Calculated properties

- GdPd2Al3 [P6/mmm]: r²SCAN λ at the reflectance dip 490 nm, dip reflectivity R_dip 36 %
- RhRu₄Y₅ [P4/mmm, #123]: r²SCAN λ at the reflectance dip 440 nm, dip reflectivity R_dip 35 %
- Al₃Mg₂Ni₂ [C2/m, #12]: r²SCAN λ at the reflectance dip 670 nm, dip reflectivity R_dip 53 %
- AlRu₂Si [P4/mmm, #123]: r²SCAN λ at the reflectance dip 690 nm, dip reflectivity R_dip 17 %
- Bi₂Cs₂LiTl [Ibam, #72]: r²SCAN+rVV10 λ at the reflectance dip 560 nm, dip reflectivity R_dip 32 %
- BaIn₆Sr₂ [P6/mmm, #191]: r²SCAN λ at the reflectance dip 520 nm, dip reflectivity R_dip 39 %
- Ti6BP2 [P-62m]: r²SCAN λ at the reflectance dip 440 nm, dip reflectivity R_dip 41 %
- Cu₄Sn₄Y₃ [Immm, #71]: r²SCAN λ at the reflectance dip 610 nm, dip reflectivity R_dip 47 %
- YbTc2O8 [P-3m1]: r²SCAN+rVV10 λ at the reflectance dip 670 nm, dip reflectivity R_dip 9 %
- C₂NS₃Y₆ [C2/m, #12]: r²SCAN λ at the reflectance dip 390 nm, dip reflectivity R_dip 20 %
- Hf₃Zr₄ [P6₃/m, #176]: r²SCAN λ at the reflectance dip 700 nm, dip reflectivity R_dip 57 %
- CuP₂Y [P4/nmm, #129]: r²SCAN λ at the reflectance dip 470 nm, dip reflectivity R_dip 36 %
- InSn4Bi [C2/m]: r²SCAN λ at the reflectance dip 720 nm, dip reflectivity R_dip 76 %
- AlMg₁₄O₁₆Zn [Pmmm, #47]: r²SCAN λ at the reflectance dip 550 nm, dip reflectivity R_dip 3 %